| crystal | symmetry | system | functional | result |
|---|---|---|---|---|
| ZrPtSe3Te | P3m1 | - | r²SCAN+rVV10 | lowest optical phonon frequency at Γ (imaginary shown as negative) 26.59 cm-1 |
| Zn4Cd3Se7 | R3m | biaxially strained by -2% in the (0001) plane | r2SCAN | lowest optical phonon frequency at Γ (imaginary shown as negative) 20.22 cm-1 |
| tetragonal IrV | - | - | r2SCAN | lowest optical phonon frequency at Γ (imaginary shown as negative) 175.1 cm-1 |
| BaRhPO6 | P312 | - | optPBE-vdW | lowest optical phonon frequency at Γ (imaginary shown as negative) 92.55 cm-1 |
| AlSr2O3H | I4mm | biaxially strained by +1.5% in the (110) plane | PBEsol | lowest optical phonon frequency at Γ (imaginary shown as negative) 119.1 cm-1; ⟨ε∞⟩ 3.872; orientationally averaged refractive index in the long-wavelength limit 1.968 |
| Pb3GaHf2 | P-4m2 | 3 GPa | HSE06 | lowest optical phonon frequency at Γ (imaginary shown as negative) 28.03 cm-1 |
| AuTa | P4/nmm | under uniaxial strain of +2.4% in the [100] direction, other dimensions fixed | EAM (force field) | lowest optical phonon frequency at Γ (imaginary shown as negative) 40.98 cm-1 |
| InZr2N MAX phase | - | biaxially strained by +0.75% in the (0001) plane | PET-OMat-S (machine-learned potential) | lowest optical phonon frequency at Γ (imaginary shown as negative) 58.99 cm-1 |